DFT results

| compound | theory | remark | n-type SBH [eV] | p-type SBH [eV] |
|---|---|---|---|---|
| Ga/InAs(110) metal-semiconductor junction | r2SCAN with HSE06 band edges | this method failed a lab check: a barrier's change between two contacts on one III–V crystal; this method failed a lab check: a barrier's change between two nitrides or other such compounds on Si or Ge | -0.28 | 0.53 |